Computed values

Zn2InAl2 (I4/mmm, tetragonal) / r2SCAN / In quadrupolar coupling constant CQ (absolute value) 29.9 MHz / highest NQR transition frequency for In 4.98 MHz / EFG Vzz (Al) 0.67 ×10²¹ V/m² / η of the EFG at Al 0.00 / Al quadrupolar coupling constant CQ (absolute value) 2.38 MHz / highest NQR transition frequency for Al 0.715 MHz
Pd5Cu3 (P4/mmm, tetragonal), under +2.25% shear between [100] and [001] / r2SCAN / mean distance to the closest neighbouring atom 2.594 Å / shortest bond length from Pd to its first coordination sphere 2.594 Å / first-shell Pd bond distance (max.) 2.820 Å
Pt4B3 (C2/c) / r2SCAN / minimum over directions of the r2SCAN phonon-limited resistivity ρ at 300 K 22.99 μΩ cm
orthorhombic La3TaO7(110) grown on trigonal AgScSe2(0001) / r2SCAN+rVV10 / work per unit area to separate the interface into two free surfaces 1.74 J/m2 / closest atomic contact across the interface 2.29 Å / dipole potential step across the interface -1.18 eV